TPSS run on ordered Ga0.625Al0.375Sb0.5As0.5 (space group Amm2) (remark: doubtful: it includes the strain energy of another functional's geometry) finished: formation energy = -0.23 eV per atom
LAK run on 3R-ZrCl2 finished: formation energy = -2.00 eV per atom; vs measured: ZrCl2 (phase not stated): formation enthalpy = -502 kJ/mol (298.15 K)
r2SCAN+U run on PaV3O6 (space group R3) finished: formation energy = -2.85 eV per atom
MACE-MPA-0 (machine-learned potential) run on YRhAuAg (space group Pmmm) finished: formation energy = -0.53 eV per atom
r²SCAN run on TiSeO5 (space group C2/c) finished: formation energy = -1.75 eV per atom
r2SCAN+rVV10 run on AlC (space group P63/mmc) finished: formation energy = -0.13 eV per atom
r²SCAN run on Pb2Pa2S7 (space group Imm2) finished: formation energy = -1.34 eV per atom
HSE run on SnCSi6 (space group P-42m) finished: formation energy = 0.33 eV per atom
r²SCAN run on face-centered cubic Pt finished: formation energy = 0.00 eV per atom
r²SCAN run on Y5In4 (space group P63/mcm) finished: formation energy = -0.58 eV per atom
r²SCAN run on Al17O21N3 (space group P1) finished: formation energy = -3.01 eV per atom
r²SCAN run on RbHg4P3 (space group R-3m) finished: formation energy = 0.03 eV per atom
r²SCAN run on Fe3CoRh2 (space group Cmmm) finished: formation energy = -0.21 eV per atom
r²SCAN run on TiNbO4 (space group Cmmm) finished: formation energy = -3.04 eV per atom
HSE run on Mg2Te3O8 (space group C2/c) finished: formation energy = -1.61 eV per atom
DFT-LDA run on Cd3Hg2Te5 (space group R3m) finished: formation energy = -0.28 eV per atom